Simulation summary

Within r2SCAN+U, NiF3 [P212121] is found to have a volume of 10.2 Å³ per atom.

Within r2SCAN meta-GGA, La3Pt5Si [P-62m] is found to have a density of 11.66 g/cm³, an energy above competing phases of 39 meV/atom, a cohesive energy of 6.17 eV/atom and a states at Fermi level of 0.69 per eV per atom.

Ga5Ir4Li9 [P-3m1] was studied in r2SCAN meta-GGA, where its formation energy equals -0.45 eV per atom.

Sr(OH)2·H2O [Pmc21] was studied in r2SCAN+rVV10, where its density equals 3.19 g/cm³, its energy above competing phases equals 67 meV/atom and its cohesive energy equals 4.09 eV/atom.

Within DFT-LDA, InTe (indium(II) telluride) [R3m] is found to have a formation energy of -0.28 eV per atom. Measurements on InTe (I4/mcm) find a formation enthalpy of -17.2 kcal/mol (298 K).

Within r2SCAN meta-GGA, CsBiS2O8 [P-3] is found to have a magnetic moment of 0.00 μB per atom.

Within r2SCAN meta-GGA, TaEuBa2O6 [I4/m] is found to have a volume of 15.5 Å³ per atom.

CsAc2CuTeS3 [Cmcm] was studied in r2SCAN meta-GGA, where its calculated band gap equals 1.75 eV.

Within SCAN, InGa2PBi2 [I-4m2] is found to have a density of states within about 0.2 eV of the Fermi level of 0.127 states/eV per atom.

Within r2SCAN meta-GGA, Li2CaGeO4 (lithium calcium germanate) [I-42m] is found to have a shear modulus of 51 GPa and a Young's modulus of 130 GPa.

Within rSCAN, a freestanding sheet of ordered MgBr0.5Cl1.5 is found to have an energy of mixing from MgCl2 and MgBr2 as such sheets of 10.93 meV/atom.

Within r2SCAN meta-GGA, Ti3Bi2Ca3O12 [Ia-3d] (remark: without LO-TO splitting) is found to have a highest zone-center phonon of 797 cm⁻¹.